First-principles data

## GaKO2 [I-42d]
HSE06 results
calculated minimum direct band gap: 4.89 eV

## S8Sn2Zr3 [C2/m]
r²SCAN+rVV10 results
E_hull: 64 meV atom⁻¹
crystal binding energy relative to isolated atoms: 5.16 eV per atom
volumetric mass density: 4.02 g/cm³
heat of formation with spin-orbit effects included: -1.347 eV per atom

## Ba2ZrS4 [P21/m]
r²SCAN+rVV10 results
electron effective mass at 7° from the normal to the ab plane: 0.52 m₀
electron effective mass along b: 0.83 m₀
me* at 7° from a: 1.2 m₀

## TaNi2S3 [P21/m], sheet, 1 layer
r²SCAN+D3(BJ) results
cleavage energy Ecl: 0.48 J m⁻²

## PbS2Sr [P4/mmm]
r²SCAN+rVV10 results
electron mass m* in the basal (ab) plane: 0.14 m₀
electron effective mass along c: 0.75 m₀

## rock-salt ScSb [Fm-3m]
r2SCAN results
bulk resistivity at room temperature: 17.0 uOhm cm

## Ag10BaY [Pmmm]
r2SCAN results
volume-normalised absorption cross-section of a small spherical particle in water over 400–700 nm: 44 μm²/μm³
volume-normalised absorption cross-section of a small spherical particle in water over 700–1350 nm: 3.6 μm²/μm³

## InLaSn6 [P4/mmm]
r2SCAN results
volume-normalised absorption cross-section of a small spherical particle in water over 400–700 nm: 8.4 μm²/μm³
volume-normalised absorption cross-section of a small spherical particle in water over 700–1350 nm: 2.0 μm²/μm³

## Tc3Se4F [P-1]
r²SCAN+rVV10 results
E_hull: 0.0 meV atom⁻¹
crystal binding energy relative to isolated atoms: 4.85 eV per atom
volumetric mass density: 6.59 g/cm³

## MgAs2O6 [P63/mcm], at 600 K
r2SCAN results
frequency below which phonons contribute 50% of κL: 108 1/cm
frequency below which phonons contribute 90% of κL: 385 1/cm

## Ag5La2Zn5 [Pmmm]
r2SCAN results
mean Bader atomic volume of lanthanum: 23.3 Å3
mean Bader atomic volume of silver: 20.2 Å3
mean Bader atomic volume of zinc: 17.3 Å3

## La2Pd5Pt [Pbam], neutral V_La, 32-atom cell
SOGGA results
density of states within about 0.4 eV of the Fermi energy: 0.684 states/eV per atom

## AsBiZn [P1]
Meep, on r²SCAN results
193 nm extinction ratio as a wire-grid polarizer: 10.6 dB
wire-grid transmission for the passed polarisation at 193 nm: 27 %

## B2HfNiO6 [Pnn2]
r²SCAN+U results
V/N: 10.4 A^3/atom

## CoHPO3·H2O [Pca21]
r²SCAN+U+rVV10 results
ΔHf: -1.48 eV per atom

## AcLi3Sb2 [P-3m1]
revM06 results
calculated min. direct gap: 2.448 eV

## AlxB1−xAs (x = 0.923) [F-43m], random solid solution
r2SCAN results
mixing energy: 42.0 meV atom⁻¹
interaction parameter Ω: 1.184 eV per shared site
volumetric mass density: 3.78 g/cm³
volume in excess of the Vegard's law prediction: 0.1 %

## BiCs2LaS4 [P2/m]
r²SCAN+D4 results
V/N: 31.5 A^3/atom

## BaCa3Pt [Pm-3m]
r2SCAN results
electric field gradient Vzz at Ba: 0.00 ×10²¹ V/m²
electric field gradient Vzz at Pt: 0.00 ×10²¹ V/m²

## AgCuO8Se2 [P-1], at 300 K
r2SCAN results
a-axis lattice thermal conductivity: 3.0 W/mK
phonon thermal conductivity along b: 2.6 W/mK
c-axis lattice thermal conductivity: 2.4 W/mK

## Se2W [P-6m2]
r²SCAN+rVV10 and r²SCAN results
Fröhlich coupling constant α for electrons: 0.014
polaronic binding energy of a conduction electron: 0.44 meV
polaron-renormalized electron effective mass: 0.53 m₀
Fröhlich electron-phonon coupling parameter for holes: 0.018
binding energy of the hole polaron: 0.59 meV
m* (hole polaron): 0.93 m₀

## SiZn [P21/m]
r²SCAN-L results
remark: doubtful
Fermi-surface average of vF: 7.390 10⁵ m/s

## P4Rh2Sr [I4/mmm]
r2SCAN results
bulk modulus: 125 GPa

## AlCuSTe [I212121], Co_Al, 1 in 8
LDA results
total magnetic moment per cell: 0.000 μB
maximum atom-resolved spin moment: 0.000 μB